First-principles data

At the rVV10 level, Cs₃Sb₂Br₉ (P-3m1, trigonal) shows a cell volume V of 521.1 Å³ and a number of atoms in the cell of 14.
According to optB88-vdW, RbAgAsCl₆ (C2, monoclinic) has a conventional cell volume of 540.3 Å³, a number of formula units Z of 2 and a volume per atom of 30.02 Å³.